DFT results

We ran DFT (r2SCAN) on YCu2Ga [P6_3/mmc, No. 194] and found that its field gradient Vzz (Ga) is 8.57 ×10²¹ V/m², its field gradient's asymmetry (Ga) is 0.00, its quadrupole coupling size (Ga) is 35.4 MHz and its highest NQR line (Ga) is 17.7 MHz. When GaAs(110) with a ScAl3(110) overlayer is calculated with r2SCAN+rVV10, the shortest distance across is 2.55 Å and the interface dipole is -1.31 eV.